First-principles data

According to r²SCAN+U+rVV10, RbScTiBr6 (C2/c) has a unit cell volume of 1239 Å³ and a number of atoms in the cell of 36.
According to PBE, ordered Na0.5Li0.5NbO3 (R3) has a unit cell volume (hexagonal axes) of 354.2 Å³, a number of atoms in the cell of 30 and a volume per atom of 11.81 Å³.
At the r²SCAN+D3(BJ)-ATM level, TaAu5 (Cmmm) shows a unit cell volume of 209.2 Å³ and a number of formula units Z of 2.
At the PBE level, IrCuAl4 (I422) shows a unit cell volume (12 atoms) of 185.3 Å³ and a volume per atom of 15.44 Å³.
According to PBE, Dy2Ni6Ge3 (P-62m) has a unit cell volume (11 atoms) of 168.2 Å³.
At the r²SCAN+rVV10 level, Sc2SiSe (I41/amd) shows a unit cell volume of 325.4 Å³ and a number of atoms in the cell of 16.
At the PBEsol level, CsKNaP (P-3m1) shows a unit cell volume of 271.0 Å³, a number of formula units Z of 2 and a volume per atom of 33.87 Å³.
According to r²SCAN+rVV10, Li5HF4 (R-3m) has a unit cell volume (hexagonal axes) of 236.7 Å³ and a number of atoms in the cell of 30.